Computed values

Crystal  Space group  Theory  Unit cell volume (24 atoms) [Å³]  Volume per atom [Å³]
ZrTe₅ (zirconium pentatelluride)  No. 63  DFT-PBE  894.7  37.28